DFT results

Within DFT (r2SCAN), ScNiAs [R3m] is found to have a conventional cell volume (hexagonal axes) of 425.0 Å³ and a number of formula units Z of 9.

4H-tin disulfide [P6_3mc, hexagonal] was studied in MACE-MPA-0+D3(BJ) (machine-learned potential), where its unit cell volume equals 133.1 Å³ and its number of formula units Z equals 2.

Within DFT-PBEsol, diantimony tetroxide [I4_1/amd, tetragonal] is found to have a unit cell volume (12 atoms) of 184.3 Å³ and a volume per atom of 15.36 Å³.

gray tin (tin) was studied in r2SCAN+rVV10, where its unit cell volume equals 278.8 Å³ and its number of atoms in the cell equals 8.